Formula	Space group	Case	Method	Remark	Result
Ba3Ga4O9	P-1	holes	r2SCAN + SOC	The holes are so heavy that they may hop rather than move in bands, which the calculation assumes	Seebeck coefficient S at T = 300 K and doping concentration 1e+18 cm⁻³ 724 μV K⁻¹; Seebeck coefficient S at T = 300 K and doping concentration 1e+19 cm⁻³ 525 μV K⁻¹; Seebeck coefficient S at T = 300 K and doping concentration 1e+20 cm⁻³ 327 μV K⁻¹; Seebeck coefficient S at T = 300 K and doping concentration 1e+21 cm⁻³ 133 μV K⁻¹
RbAuO₂	Cmcm, orthorhombic	T = 600 K	DFT (r2SCAN)	-	lattice thermal conductivity along the a axis within a single 100 nm grain 0.35 W/m·K; lattice thermal conductivity κL of an individual 100 nm crystallite along the b axis 0.71 W/m·K; κL along c in a single 100 nm grain 4.8 W/m·K
Ti3Ni2Pd2P4	Pm	-	DFT (r2SCAN)	-	Im ε_inter at ħω = 0.5 eV 23; Im ε_inter at ħω = 0.75 eV 37; Im ε_inter at ħω = 1 eV 38; Im ε_inter at ħω = 1.25 eV 34; Im ε_inter at ħω = 1.5 eV 27; Im ε_inter at ħω = 2 eV 21
Y₂NiAuC	P4/mmm, tetragonal	-	DFT (r2SCAN)	-	Y-4d N(EF) per eV per Y atom 0.68; Ni-3d N(EF) per eV per Ni atom 0.78; Au-5d N(EF) per eV per Au atom 0.057; C-2p N(EF) per eV per C atom 0.37
alpha-ZnP2O6	C2/c	electrons	r2SCAN + SOC	-	Seebeck coefficient S at T = 300 K and doping concentration 1e+18 cm⁻³ -397 μV K⁻¹; Seebeck coefficient S at T = 300 K and doping concentration 1e+19 cm⁻³ -207 μV K⁻¹; Seebeck coefficient S at T = 300 K and doping concentration 1e+20 cm⁻³ -65 μV K⁻¹
CrRh₃	Pmmn, orthorhombic	-	PET-OMat-S (machine-learned potential)	-	volume 13 Å^3/atom
γ-silver tungsten oxide	-	-	DFT (r2SCAN)	-	volume 15 Å^3/atom
LiTlCuF₆	P3̄1c, trigonal	-	DFT (r2SCAN)	-	computed band gap Eg 1.0 eV
lanthanum triiodide	Cmcm, orthorhombic	T = 300 K	r2SCAN+rVV10	-	median mean free path Λ of thermal energy carriers 12 nm; median heat-carrier speed 1.3 km/s; median heat-carrier lifetime 9.2 ps
CeFe₂GeO₆	C2/m, monoclinic	-	r2SCAN+U	-	Néel point 28 K; mean-field ordering temperature 46 K; Curie–Weiss θ -63 K; spin wave (SW) bandwidth WSW 6.4 meV; maximum magnon velocity 2.8 km/s; smallest spin wave velocity 1.5 km/s
Zr₅S₂	C2/c, monoclinic	-	DFT (r2SCAN)	-	Zr 4d electron count per atom (filled states) 3.2; Zr 4d-band center vs. EF (occupied states) -1.89 eV; S 3p electron count per atom (filled states) 4.4; S 3p-band center vs. EF (occupied states) -6.02 eV
VWTe₄	Cm, monoclinic	-	r2SCAN+rVV10	-	log-log slope of magnetic moment versus volume 4.99; hydrostatic bulk modulus 38.6 GPa
Ca₂LaInN	P4/mmm, tetragonal	-	DFT (r2SCAN)	-	a-axis length 4.989 Å; lattice constant c 5.040 Å; crystallographic density Dx 4.606 g/cc; mean nearest-neighbor separation 2.706 Å
Pt₂CuAl	P4/mbm, tetragonal	lattice parameters set to Pt₂PdAl values	r2SCAN+SOC	-	computed band gap Eg 0.0 eV
C₁₀H₁₄Cd₂Cl₄CuN₄O₈	P1̄, triclinic	-	r2SCAN+rVV10	-	Nv at 300 K 8.4e+20 per cm³; energy separation to the next valence band of the same spin 0.95 eV; absolute VBM↑–VBM↓ separation 0.38 eV
Sr5CaO6	C2/m	at 300 K	DFT (r2SCAN)	-	lattice thermal conductivity along the a axis 6.9 W/m·K; lattice thermal conductivity κl in the b direction 6.7 W/m·K; lattice thermal conductivity along the c axis 6.6 W/m·K
Sn₂Bi₂Te₅	P3̄m1, trigonal	-	DFT (LDA)	-	lowest optical phonon frequency at Γ (imaginary shown as negative) 27.93 cm-1
LaPdAu₄	F4̄3m, cubic	-	DFT (r2SCAN)	-	electronic density of states at the Fermi level N(EF) 0.59 per eV per atom
Tl5I4Cl	I4	-	r2SCAN+rVV10	-	me* (∥ ab) 0.39 m0; me* along c 0.40 m0
AgS₂IO₈	C2/m, monoclinic	-	r2SCAN+rVV10 shifted to the HSE06 gap	-	photon energy hν at the 1 per micron onset of direct absorption 3.36 eV; computed absorption onset energy minus bandgap 0.27 eV; photon energy hν at the 10 per micron onset of direct absorption 4.13 eV; direct absorption coefficient at 589 nm 0.00 per μm; ideal solar cell efficiency for a 0.5 μm thick absorber with direct absorption only 1.3 %
spinel MgTi₂O₄	-	Mn_Ti center, 6.25% Mn doping	vdW-DF2	-	total spin moment per cell 13.52 μB; maximum site-projected spin moment 4.249 μB
Sr₂BiV₃O₁₁	P1̄, triclinic	F_O center, lattice site 2i, frac. coords [0.08, 0.26, 0.97]	r2SCAN with HSE06 band edges	-	photoluminescence linewidth at 300 K for recombination of a valence-band hole with the defect in charge state 0 0.73 eV
La₃AlO	Cmcm, orthorhombic	(100) slab, 7.6 Å thin film	DFT-PBEsol	-	surface formation energy 1.0 J m⁻²
Ca₂Mg₃In₂	C2/m, monoclinic	-	DFT (r2SCAN)	-	absolute value of the nuclear quadrupole coupling constant of indium 202 MHz; highest NQR transition frequency for In 33.4 MHz
Ca3WN4	Pnma	-	hybrid DFT (HSE06)	-	computed band gap Eg 3.5 eV
RhSnTe	Pbca, orthorhombic	-	DFT (r2SCAN)	-	shear modulus 62 GPa; Young's modulus 156 GPa
Cu₂InGaTe₄	I4̄2m, tetragonal	(101) slab, Te-terminated, with Cu beneath, from the bulk band edges	r2SCAN+rVV10	-	E_vac − E_VBM 5.4 eV
lead squarate	I4₁/amd, tetragonal	-	r2SCAN shifted to the HSE06 gap	-	photon energy hν at the 1 per micron onset of direct absorption 4.83 eV; computed absorption onset energy minus bandgap 0.46 eV; photon energy hν at the 10 per micron onset of direct absorption 5.06 eV; direct absorption coefficient at 589 nm 0.00 per μm; ideal solar cell efficiency for a 0.5 μm thick absorber with direct absorption only 0.0 %
BiTeI	P3m1	-	r2SCAN+rVV10 and r2SCAN	-	conduction-band Fröhlich electron–phonon coupling constant 0.999; conduction-band polaron binding energy 13 meV; electron-polaron mass m_pol 0.40 m0; hole Fröhlich parameter αh 1.71; polaron binding energy Ep (holes) 23 meV; effective longitudinal optical phonon frequency 13 meV
ordered Mg₀.₈Cd₀.₂S	I4̄m2, tetragonal	valence-band holes	r2SCAN + SOC	-	Seebeck coefficient S at T = 900 K and doping concentration 1e+18 cm⁻³ 774 μV K⁻¹; Seebeck coefficient S at T = 900 K and doping concentration 1e+19 cm⁻³ 576 μV K⁻¹; Seebeck coefficient S at T = 900 K and doping concentration 1e+20 cm⁻³ 378 μV K⁻¹; Seebeck coefficient S at T = 900 K and doping concentration 1e+21 cm⁻³ 181 μV K⁻¹
VSbO₂	C2/m, monoclinic	-	DFT (r2SCAN)	-	site-averaged V spin moment (incl. induced contributions) 2.13 μB
double perovskite calcium magnesium tungstate	-	Ca_Mg center, Δμ at the growth limit of lowest defect ΔHf	r2SCAN with HSE06 band edges	further charges may be stable	defect formation energy of the +2 charge state for EF at the valence band edge -0.31 eV; defect formation energy of the +1 charge state for EF at the valence band edge -0.24 eV; defect formation energy of the 0 charge state for EF at the valence band edge 0.85 eV